{"compound": "TiGeSi", "space_group": "F222", "method": "HISS", "DOS within ~0.2 eV of E_F [states/eV per atom]": 0.261}
{"compound": "TaVN", "space_group": "P31m", "method": "PBEsol", "K_0 [GPa]": 291}
{"compound": "Co2NiPtN", "space_group": "P4/mmm", "method": "r2SCAN", "free-carrier plasma energy without interband screening [eV]": 3.29, "lowest bare plasma energy over all polarisations [eV]": 3.23, "plasmonic quality factor −ε_1/ε_2 at 633 nm": 0.08, "solar absorptance of an opaque sample [%]": 43, "luminous transmittance of a 10 nm thick film [%]": 22, "hyperbolic window width [eV]": 0.00}
{"compound": "Ge5Si", "space_group": "Pbam", "method": "r2SCAN", "decomposition energy (negative if stable) [meV per atom]": 41}